## Sc3PdNi2 (P4/mmm), (110) surface, 8.9 Å film
DFT (PBEsol) results
surface energy: 1.40 J/m2